interface of β-Al0.75In0.5Ga0.75O3 with β-Al0.75In0.25GaO3, (−201) orientation, at the in-plane lattice constant of β-Ga2O3 / a dielectric-dependent hybrid + spin-orbit coupling (remark: this method failed a lab check: barrier for holes) / hole barrier from the first layer into the second: 0.232 eV
interface of β-Al0.25In0.25Ga1.5O3 with β-Al0.5In0.25Ga1.25O3, (010) orientation, at the in-plane lattice constant of β-Al0.5In0.25Ga1.25O3 / a dielectric-dependent hybrid + spin-orbit coupling (remark: this method failed a lab check: barrier for holes) / hole barrier from the first layer into the second: -0.073 eV